{"formula": "tetragonal GaFe3", "sg": "No. 139", "xc": "r2SCAN meta-GGA", "unit-cell volume (Z = 2) [Å³]": 97.20}
{"formula": "MgRhNiIn", "sg": "F-43m", "xc": "DFT (PBEsol)", "unit-cell volume (Z = 4) [Å³]": 238.1}